Crystal & Symmetry & Functional & Remark & Result \\
\hline
non-crystalline silicon aluminum strontium lithium oxide (Si$_{0.63}$Al$_{0.15}$Sr$_{0.12}$Li$_{0.1}$O$_{1.655}$) & - & r2SCAN+rVV10 & a learned potential made the glass & Cahill-Pohl lower limit to the thermal conductivity at room temperature 1.0 W m⁻¹ K⁻¹; glass-limit thermal conductivity from Cahill's formula for T ≫ Θ$_D$ 1.1 W m⁻¹ K⁻¹; v$_L$ 5.53 km/s; transverse acoustic velocity 3.22 km/s \\
LiMgPS$_4$ & I$\bar{4}$ & r2SCAN & - & average Li Bader charge 0.89 e; average Mg Bader charge 1.68 e; average P Bader charge 1.61 e; average S Bader charge -1.05 e \\